First-principles data

DFT (LDA) predicts that tetragonal Mg4LaAl3 intermetallic (P4/mmm) has a unit cell volume (Z = 1) of 183.9 Å³.

DFT-PBEsol gives rhombohedral Pb2La2ZnW2O12 (R-3) a unit cell volume (hexagonal axes, Z = 3) of 738.0 Å³ and a volume per atom of 12.95 Å³.

DFT-r2SCAN predicts that monoclinic AuAsO4 (C2/c) has a unit cell volume (Z = 4) of 368.4 Å³.

PET-OMat-S (machine-learned potential) gives trigonal Nb2Co intermetallic (P-3m1) a unit cell volume of 94.84 Å³, a number of atoms in the cell of 6 and a volume per atom of 15.81 Å³.

DFT-r2SCAN gives orthorhombic W2IrAg intermetallic (Pmmm) a unit cell volume (Z = 1) of 61.69 Å³ and a volume per atom of 15.42 Å³.

DFT-PBEsol predicts that orthorhombic hafnium zirconium iron arsenide Hf4Zr2FeAs2 (Amm2) has a unit cell volume (18 atoms) of 330.4 Å³ and a volume per atom of 18.36 Å³.

SevenNet-l3i5 (machine-learned potential) gives m-hafnia a unit cell volume of 140.3 Å³ and a number of formula units Z of 4.

DFT-r2SCAN gives SrCaSi2N4 (I-4) a unit cell volume of 201.4 Å³, a number of formula units Z of 2 and a volume per atom of 12.59 Å³.